Simulation summary

compound; symmetry; system; method; remark; trap level Et − Ev (-/+) [eV]; trap depth Ec − Et (-/+) [eV]
polar orthorhombic hafnium(IV) oxide; Pca2_1; O-site F, site 4a at 0.13 0.43 0.36; DFT-HSE06; further charges may be stable; 5.52; 0.56